Computed values

compound  space group  method  density of states at the Fermi level [per eV per atom]
La8Rh3Ir  Cm  DFT-r2SCAN  0.93
zinc-blende HgSe  F-43m  r²SCAN+rVV10  0.007